We ran PBEsol on SrRhCl6 (space group R-3m) (remark: doubtful) and found that its volume of the unit cell (hexagonal axes) is 636.8 Å³ and its number of atoms in the cell is 24.

When SnHfS2Te2 (space group P3m1) is calculated with PBE+D3(BJ), the volume of the unit cell is 157.1 Å³ and the number of atoms in the cell is 6.